rMS-RPBEl predicts that Ag<sub>8</sub>Ta in I4/mmm (P = 4 GPa) has a calculated band gap of 0.00 eV.
r²SCAN predicts that ZnAu<sub>3</sub>La in Pnma has a resistivity times mean free path along worst axis of 20.8 ×10⁻¹⁶ Ω m².
r²SCAN predicts that In<sub>4</sub>Pd<sub>5</sub>Hf in P4/mmm has a reflectance (450 nm) of 39 %, a reflectance (550 nm) of 54 %, a reflectance (633 nm) of 63 % and a reflectance (650 nm) of 64 %.
r²SCAN predicts that ordered CaGa<sub>0.5</sub>Al<sub>0.5</sub> in P4/mmm has an absorption of a small sphere in water (400 to 700 nm) of 21 μm²/μm³ and an absorption of a small sphere in water (700 to 1350 nm) of 6.9 μm²/μm³.
HSE06 gives CsRaSiO<sub>4</sub>H in P2<sub>1</sub> a calculated least direct gap of 5.27 eV, a calculated band gap with spin-orbit coupling of 5.26 eV and a calculated least direct gap with spin-orbit coupling of 5.26 eV.
r²SCAN predicts that Co<sub>5</sub>Mg<sub>2</sub>B<sub>4</sub> in Fmmm has a permittivity at 633 nm (ε1) of 0.99 and a permittivity at 633 nm (ε2) of 18.
When CaCO3 (R-3c) is measured, the refractive index is 1.601 (calcite, single crystal, at 589 nm, mean of principal indices). HSE06+BSE gives calcite (CaCO<sub>3</sub>) a binding energy of the lowest direct exciton of 3.108 eV, an energy of the lowest bright exciton of 5.829 eV and a refractive index at 589 nm with excitons of 1.718.
PBEsol predicts that FeMnNi<sub>2</sub> in Pmma (m/n superlattice, m = 2, n = 2) (remark: not the ground state) has a magnetic moment of 1.17 μB per atom.
AM05 predicts that cubanite (Fe<sub>2</sub>CuS<sub>3</sub>) in Pnma (remark: it relaxed far from the starting structure) has an isotropic shear modulus of 29.9 GPa, an isotropic Young's modulus of 77.3 GPa, an isotropic Poisson's ratio of 0.293, an elastic constant C11 of 134 GPa, an elastic constant C12 of 22.1 GPa and an elastic constant C13 of 40.3 GPa.
r2SCAN+rVV10 predicts that rock-salt PbTe in Fm-3m has a mean Bader charge (Pb) of 0.77 e and a mean Bader charge (Te) of -0.77 e.
r2SCAN+rVV10 gives the (001) surface plane of TmO<sub>2</sub>H<sub>2</sub>Cl in P2<sub>1</sub>/m (Cl termination above H) a surface energy of 0.41 J/m².
r²SCAN predicts that the (101) surface of LaScSi in I4/mmm (ending in half a plane of Sc over La) has a work function of 2.67 eV.